Cs$_{2}$NiAs$_{2}$ (Pmma) / r²SCAN / formation energy -0.50 eV/atom
ThCr2Si2-type BaPd$_{2}$As$_{2}$ (I4/mmm) / r²SCAN+rVV10 / formation energy -0.84 eV/atom
RbVF6 (R-3m) / r²SCAN+rVV10 / formation energy -3.13 eV/atom
Li$_{2}$CeMoN$_{4}$ (I$\bar{4}$2m) / r²SCAN / formation energy -0.96 eV/atom
TiTaN$_{2}$ (P$\bar{3}$m1) / r²SCAN / formation energy -1.35 eV/atom
TlPbSeCl (P4/nmm) / r²SCAN+rVV10 / formation energy -0.91 eV/atom
Ba$_{2}$Hg$_{2}$InSn (P$\bar{6}$m2) / r²SCAN / formation energy -0.62 eV/atom
OsO2 (P42/mnm) / PBEsol / formation energy -0.98 eV/atom; vs experimental value: formation enthalpy = -295 kJ/mol (tetragonal, 298 K)
LaCu$_{3}$Ni$_{2}$ (Cmmm) / SCAN (remark: doubtful: it includes the strain energy of another functional's geometry) / formation energy -0.22 eV/atom; vs experimental value: LaCu3Ni2 (P6/mmm): formation enthalpy = -107.5 kJ/mol (298 K)
rock-salt BP / PBE / formation energy 0.64 eV/atom; vs experimental value: BP (cubic, F-43m): formation enthalpy = -27.6 kcal/mol (298 K)
ZrBr (P4/nmm) / r²SCAN+rVV10 / formation energy -0.89 eV/atom
Zr$_{5}$Sn$_{2}$C$_{3}$ (R$\bar{3}$m) / r²SCAN+rVV10 / formation energy -0.96 eV/atom
NaTlBa$_{2}$Te$_{4}$ (I$\bar{4}$2m) / r²SCAN+rVV10 / formation energy -1.30 eV/atom
Cs2RbI3 (P-3m1) / PBEsol / formation energy -1.67 eV/atom
Se$_{11}$Br$_{2}$ (C2) / r²SCAN+rVV10 / formation energy -0.02 eV/atom
Cs2AgBr4 (I4/mmm) / r²SCAN+rVV10 / formation energy -1.35 eV/atom
beta-cristobalite SiO$_{2}$ (I$\bar{4}$2d) / MACE-MPA-0 (machine-learned potential) / formation energy -2.98 eV/atom; vs experimental value: SiO2 (alpha quartz, P3121): formation enthalpy = -910.94 kJ/mol
CaRuSi3 (I4mm), no spin / r²SCAN / formation energy -0.49 eV/atom
LiScSe2 (C2/m) / r²SCAN+D4 / formation energy -1.80 eV/atom
Ba$_{2}$ZnBi$_{2}$ (Pmmn) / r²SCAN / formation energy -0.92 eV/atom
AgSbS2 (Fdd2) / r²SCAN+rVV10 / formation energy -0.24 eV/atom; vs experimental value: AgSbS2 (phase not stated): formation enthalpy = -103 kJ/mol (298 K, EMF)
CrNbF6 (P4/mmm) / r²SCAN+U / formation energy -2.97 eV/atom
UTeO$_{6}$ (Cmcm) / HSE06+D3 / formation energy -2.01 eV/atom
WMoIrCu (Pmm2) / r²SCAN / formation energy -0.02 eV/atom
CeAgAl$_{3}$ (I4mm) / r²SCAN / formation energy -0.42 eV/atom
LiMnRuO$_{4}$ (Imma) / r²SCAN+U / formation energy -1.71 eV/atom
ZrRuNb$_{2}$N$_{4}$ (P$\bar{6}$m2) / rev-vdW-DF2 (remark: doubtful: it includes the strain energy of another functional's geometry) / formation energy -0.84 eV/atom
MoSCl$_{3}$ (C2/c) / PBE / formation energy -0.83 eV/atom
CoO (P42/mnm) / r²SCAN+U+rVV10 / formation energy -1.15 eV/atom; vs experimental value: CoO (Fm-3m): formation enthalpy = -239.49 kJ/mol (298 K)
YBiTe$_{6}$ (Amm2) / r²SCAN+rVV10 / formation energy -0.57 eV/atom
Rb$_{7}$V$_{2}$F$_{11}$ (I4/mmm) / r²SCAN / formation energy -2.98 eV/atom
YCBr (C2/m) / r²SCAN+rVV10 / formation energy -1.31 eV/atom